{"formula": "75.8SiO₂–24.2Y₂O₃ glass (mol%)", "xc": "r²SCAN+rVV10", "remark": "a learned potential made the glass", "density d [g/cm³]": 3.54}
{"formula": "Ge2 Sb3 Si1", "sg": "No. 12", "case": "temperature: 300", "xc": "Boltzmann equation in PET-MAD, on a structure that the potential relaxed and DFT didn't", "mean lattice thermal conductivity κL at 300 K (BTE, machine learning potential) [W/(m K)]": 10.20, "lattice contribution to the thermal conductivity at 300 K, maximum over all directions (Boltzmann transport, machine-learnt potential) [W/(m K)]": 21.59, "phonon thermal conductivity κph in the direction where it is lowest, from the Boltzmann equation with an ML potential at 300 K [W/(m K)]": 0.82, "κL,max/κL,min at 300 K (MLIP, BTE)": 26.23, "directionally averaged lattice thermal conductivity κL of the isotopically pure crystal at 300 K from the phonon BTE with an ML potential [W/(m K)]": 10.50, "average phonon linewidth-to-frequency ratio at 300 K from the Boltzmann transport equation with a machine-learned interatomic potential [%]": 0.60}
{"formula": "Ba3 Te8 Y4", "sg": "No. 12", "xc": "r²SCAN+rVV10", "DOS at EF with SOC [per eV per atom]": 0.32}
{"formula": "Hg3ZnS2Se2", "sg": "P3m1", "case": "-0.5% uniaxial strain along [1-100]", "xc": "PBEsol", "total energy per atom referenced to zero strain [meV per atom]": 0.085, "uniaxial stress σ (positive in tension) [GPa]": -0.187}
{"formula": "H2 Li1 Na1", "sg": "No. 166", "xc": "HSE06", "calculated band gap Eg [eV]": 5.2}
{"formula": "F1 O3 Ta1 Zn1", "sg": "No. 2", "case": "temp. 300 K", "xc": "r2SCAN", "cutoff frequency for 50% of the phonon heat transport in 100 nm grains [cm^-1]": 69, "cutoff frequency for 90% of the phonon heat transport in 100 nm grains [cm^-1]": 375}
{"formula": "O6 Sc1 Y3", "sg": "No. 36", "case": "O vacancy (V(O)), 8b site (0.16, 0.01, 0.27)", "xc": "DD-RSH-CAM", "(−1/−2) thermodynamic transition level above the valence band edge [eV]": 6.56}
{"formula": "AgMg2InSe4", "sg": "I-42m", "xc": "r²SCAN+rVV10 shifted to the HSE06 gap", "calculated excess of the optical onset over the energy gap [eV]": 0.03, "optical absorption edge at 10 μm⁻¹ (direct transitions only) [eV]": 3.29, "direct absorption coefficient at 589 nm [per μm]": 0.00, "theoretical maximum power conversion efficiency of a 0.5 μm thick solar cell from direct absorption [%]": 17.1}
{"formula": "O1 Sr1 Y1", "sg": "No. 12", "xc": "r²SCAN+rVV10", "average volume per atom [Å³ per atom]": 32}
{"formula": "Sr4Cu4SbAs3", "sg": "I4mm", "xc": "PBEsol", "ΔHf [eV/atom]": -0.7}
{"formula": "aluminum monoselenide", "sg": "No. 187", "xc": "r²SCAN+rVV10", "average self-force constant of Al [N/m]": 154, "average self-force constant of Se [N/m]": 134}
{"formula": "F15 Sc1 Zr3", "sg": "No. 167", "case": "temp. 600 K", "xc": "r2SCAN", "cubic anharmonicity of the forces at classical thermal amplitudes as a percentage of the harmonic term": 22, "percentage contribution of four-phonon processes to the scattering of heat-carrying phonons": 24, "Wigner coherence term as a percentage of total κL": 53}
{"formula": "Bi3InSn2Se8", "sg": "C2/m", "case": "electrons", "xc": "r²SCAN with spin–orbit coupling", "remark": "The undoped crystal's own electrons and holes change the coefficient by 10 μV/K or more up to 10¹⁹ per cm³ at 300 K, up to 10¹⁹ at 600 K and up to 10²⁰ at 900 K, and the second set's often at heavier doping and lower temperature too. Those values hang on the gap, and on giving electrons and holes the same relaxation time. r2SCAN usually makes a gap too narrow. HSE06 gives these bands a gap of 0.08 eV", "S (300 K, doping 1e+18 cm⁻³) [μV K⁻¹]": -74, "S (300 K, doping 1e+19 cm⁻³) [μV K⁻¹]": -103, "S (300 K, doping 1e+20 cm⁻³) [μV K⁻¹]": -29}
{"formula": "Br1 Fe1 O3 Sr2", "sg": "No. 129", "xc": "r²SCAN+U+rVV10", "average self-force constant of Sr [N/m]": 118, "average self-force constant of Fe [N/m]": 280, "average self-force constant of O [N/m]": 153, "average self-force constant of Br [N/m]": 62}
{"formula": "In2 Se2 Sr1 Te2", "sg": "No. 66", "xc": "r²SCAN+rVV10", "calculated lowest direct energy gap with spin–orbit effects [eV]": 2.02}
{"formula": "Ca3 Ga1 In12", "sg": "No. 123", "xc": "r2SCAN", "principal EFG component Vzz at the Ga site [×10²¹ V/m²]": 1.28, "gallium electric field gradient (EFG) asymmetry parameter": 0.00, "modulus of the gallium nuclear quadrupole coupling e²Qq/h [MHz]": 5.31, "maximum gallium nuclear quadrupole resonance (NQR) frequency [MHz]": 2.65}